DFT results

## GaSb(110) (F-43m)/BaS(100) (Fm-3m) junction
r²SCAN+rVV10 results
work of separation: 0.324 J/m²
shortest distance across: 2.41 Å
interface dipole: 1.51 eV

## Mg2CdSnSe4 [Fmmm, #69]
HSE06 results
remark: doubtful: it includes the strain energy of another functional's geometry
energy relative to the Pmm2 order: 0.282 meV/atom

## Mg2VPd8 [C2/m, #12]
r²SCAN results
energy of formation: -0.4 eV per atom

## Sr2Au9Bi [R-3m, #166]
r²SCAN results
interband ε2 (0.5 eV): 48
interband ε2 (0.75 eV): 38
interband ε2 (1 eV): 34
interband ε2 (1.25 eV): 44
interband ε2 (1.5 eV): 32
interband ε2 (2 eV): 19

## BaSe3 [C2/m, #12]
PET-OMat-S+D3(BJ) (machine-learned potential) results
energy of formation: -1.1 eV per atom

## Mg2Rh3Sb2 [R3m, #160], 121Sb Mössbauer resonance
r²SCAN results
mean isomer shift against InSb: 2.52 mm/s

## Sr6CaZr(BO3)6 [R-3, #148]
r²SCAN results
elastic constant (C15): 9.0 GPa

## Li8NbO6 [P-1, #2]
r²SCAN results
largest spin moment within a sphere: 0.46 μB